r2SCAN+U gives MnO (manganous oxide) (space group No. 194) an energy relative to the most stable decomposition products of 16 meV atom⁻¹. MACE-MPA-0 (machine-learned potential) predicts that HfPtPdCu (space group I-4m2) (+1.6% biaxial strain in the (001) plane) has a wavenumber of the lowest-lying optical phonon at the Brillouin zone centre (negative if imaginary) of 110.5 cm^-1.